Formula; Space group; Theory; Result
monoclinic ordered Ba3GaI1.5Br0.5; C2/m, monoclinic; r2SCAN+rVV10; "magnitude of CQ(Br) 27.3 MHz; highest zero-field quadrupole resonance frequency of the Br nuclei 13.7 MHz"
tetragonal MgZr2Pd2; P4/mbm, tetragonal; r2SCAN; "magnitude of CQ(Zr) 23.0 MHz; highest zero-field quadrupole resonance frequency of the Zr nuclei 6.83 MHz; zz component of the Pd electric-field-gradient tensor in its principal axis system 10.1 ×10²¹ V/m²; palladium electric field gradient (EFG) asymmetry parameter 0.05; magnitude of CQ(Pd) 161 MHz; highest zero-field quadrupole resonance frequency of the Pd nuclei 48.4 MHz"
monoclinic Mg2InBi; P21/m, monoclinic; r2SCAN+rVV10; "magnitude of CQ(Bi) 427 MHz; highest zero-field quadrupole resonance frequency of the Bi nuclei 71.1 MHz"
tetragonal CaCoRhAs2; I-4m2, tetragonal; r2SCAN; "magnitude of CQ(Co) 3.97 MHz; highest zero-field quadrupole resonance frequency of the Co nuclei 0.851 MHz; zz component of the Rh electric-field-gradient tensor in its principal axis system 0.33 ×10²¹ V/m²; rhodium electric field gradient (EFG) asymmetry parameter 0.30; zz component of the As electric-field-gradient tensor in its principal axis system 12.1 ×10²¹ V/m²; arsenic electric field gradient (EFG) asymmetry parameter 0.12"
rhombohedral Ca2Pt6AlB; R-3m, rhombohedral; r2SCAN; "magnitude of CQ(Al) 16.1 MHz; highest zero-field quadrupole resonance frequency of the Al nuclei 4.82 MHz; zz component of the B electric-field-gradient tensor in its principal axis system -0.35 ×10²¹ V/m²; boron electric field gradient (EFG) asymmetry parameter 0.00; magnitude of CQ(B) 0.345 MHz; highest zero-field quadrupole resonance frequency of the B nuclei 0.172 MHz"
Ti2Fe2IrPdAl2; P-4m2; r2SCAN; "magnitude of CQ(Pd) 14.3 MHz; highest zero-field quadrupole resonance frequency of the Pd nuclei 4.09 MHz; zz component of the Al electric-field-gradient tensor in its principal axis system 0.36 ×10²¹ V/m²; aluminum electric field gradient (EFG) asymmetry parameter 0.76; magnitude of CQ(Al) 1.29 MHz; highest zero-field quadrupole resonance frequency of the Al nuclei 0.355 MHz"
Ta6NbAl; Cmmm; r2SCAN; "magnitude of CQ(Al) 2.45 MHz; highest zero-field quadrupole resonance frequency of the Al nuclei 0.693 MHz"
K2BaZn3F12; R-3m; r2SCAN; "magnitude of CQ(Ba) 35.3 MHz; highest zero-field quadrupole resonance frequency of the Ba nuclei 17.7 MHz; zz component of the Zn electric-field-gradient tensor in its principal axis system 3.07 ×10²¹ V/m²; zinc electric field gradient (EFG) asymmetry parameter 0.45; magnitude of CQ(Zn) 9.07 MHz; highest zero-field quadrupole resonance frequency of the Zn nuclei 2.62 MHz"
hexagonal V4CuAlC2; P-6m2, hexagonal; r2SCAN; "magnitude of CQ(Al) 12.6 MHz; highest zero-field quadrupole resonance frequency of the Al nuclei 3.77 MHz; zz component of the C electric-field-gradient tensor in its principal axis system 0.10 ×10²¹ V/m²; carbon electric field gradient (EFG) asymmetry parameter 0.00"
triclinic Li2CaNpCl8; P-1, triclinic; r2SCAN+U; "magnitude of CQ(Ca) 2.72 MHz; highest zero-field quadrupole resonance frequency of the Ca nuclei 0.543 MHz"
orthorhombic K2TcOCl5; Pnma, orthorhombic; r2SCAN+rVV10; "magnitude of CQ(Tc) 71.9 MHz; highest zero-field quadrupole resonance frequency of the Tc nuclei 12.0 MHz; zz component of the O electric-field-gradient tensor in its principal axis system -6.26 ×10²¹ V/m²; oxygen electric field gradient (EFG) asymmetry parameter 0.01; magnitude of CQ(O) 3.88 MHz; highest zero-field quadrupole resonance frequency of the O nuclei 1.16 MHz"
K3LiCu2F9; P-3m1; r2SCAN; "magnitude of CQ(Cu) 72.1 MHz; highest zero-field quadrupole resonance frequency of the Cu nuclei 36.0 MHz"